Calculated properties

NbTaW4 (space group Cmmm) by optB88-vdW => unit cell volume 199.8 Å³, number of formula units Z 2
Hg4Zr11N10 (space group #164) by r2SCAN => unit cell volume (25 atoms) 360.8 Å³
delafossite CuGaO2 (space group R-3m) by PBEsol => unit cell volume (hexagonal axes) 130.8 Å³, number of atoms in the cell 12
BaSrRh4Ge4 (space group #12) by MACE-MPA-0 (machine-learned potential) => unit cell volume 417.5 Å³, number of formula units Z 2, volume per atom 20.87 Å³
zinc-blende SiSn by GFN1-xTB (tight binding) => unit cell volume 219.5 Å³, number of atoms in the cell 8, volume per atom 27.44 Å³
Rb2NaIrBr6 (space group #12) by PET-MAD-S 1.6 (machine-learned potential) => unit cell volume 660.5 Å³, number of atoms in the cell 20, volume per atom 33.02 Å³
In6AlGa3P2As8 (space group #5) by MACE-MPA-0 (machine-learned potential) => unit cell volume 1065 Å³, number of formula units Z 2
Cu2NiMn3(PO4)6 (space group #1) by r2SCAN+U => unit cell volume 411.5 Å³, number of atoms in the cell 36
AuGaSe2 (space group P42/m) by HSE06 => unit cell volume (8 atoms) 272.6 Å³
ZrAl2Ge (space group #139) by r2SCAN => unit cell volume (16 atoms) 276.5 Å³
Pb2AlTaO6 (space group #123) by MACE-MPA-0 (machine-learned potential) => unit cell volume 127.1 Å³, number of formula units Z 1
Ni2CuPb (space group #59) by PET-OMat-S (machine-learned potential) => unit cell volume 114.6 Å³, number of atoms in the cell 8
LiBaNiGe (space group #11) by PBE => unit cell volume (8 atoms) 187.0 Å³, volume per atom 23.38 Å³
marcasite-type RuAs2 (space group Pnnm) by PET-MAD-S 1.6 (machine-learned potential) => unit cell volume 101.5 Å³, number of formula units Z 2
BaCdGe (space group P-6m2) by r2SCAN+rVV10 => unit cell volume (Z = 1) 90.66 Å³, volume per atom 30.22 Å³
Sc4Zr3MoN8 (space group #166) by r2SCAN => unit cell volume (hexagonal axes, 48 atoms) 548.6 Å³
Li6Co7Al16 (space group Fm-3m) by r2SCAN => unit cell volume (116 atoms) 1614 Å³
V4GaC2S (space group #187) by r2SCAN => unit cell volume 92.00 Å³, number of formula units Z 1
TiRuRhB (space group F-43m) by MS1 => unit cell volume 193.3 Å³, number of atoms in the cell 16
diamond cubic Si by MACE-MPA-0 (machine-learned potential) => unit cell volume (8 atoms) 163.4 Å³
Co2GaF7 (space group #194) by r2SCAN+U => unit cell volume (20 atoms) 245.6 Å³
Zn3Ag (space group #187) by TM => unit cell volume (4 atoms) 58.47 Å³, volume per atom 14.62 Å³
HfNb2S6 (space group #162) by HSE06+D3(BJ) => unit cell volume 168.4 Å³, number of formula units Z 1
CuCdBeGaTe4 (space group I-4) by r2SCAN => unit cell volume 444.2 Å³, number of formula units Z 2
La2CdSn2 (space group #83) by PBEsol => unit cell volume 287.1 Å³, number of atoms in the cell 10, volume per atom 28.71 Å³
ThRh3B (space group P-6m2) by r2SCAN => unit cell volume 77.70 Å³, number of atoms in the cell 5
Ag2HgSiS4 (space group #31) by MACE-MPA-0 (machine-learned potential) => unit cell volume (16 atoms) 370.9 Å³
HgGeB2O6 (space group #24) by PBE => unit cell volume (40 atoms) 1433 Å³, volume per atom 35.82 Å³
rutile SnO2 by PBE => unit cell volume (6 atoms) 76.97 Å³
Nb3W (space group #51) by r2SCAN => unit cell volume (8 atoms) 138.7 Å³
bct Sn (space group #139) by PBE+D3(BJ) => unit cell volume 54.68 Å³, number of atoms in the cell 2
ScGeO2N (space group C2/m) by HSE06 => unit cell volume 240.8 Å³, number of formula units Z 4